DFT results

| compound | space group | theory | formation energy [eV per atom] |
|---|---|---|---|
| Nb2Rh3 | I4/mmm | PET-OMat-S (machine-learned potential) | -0.4 |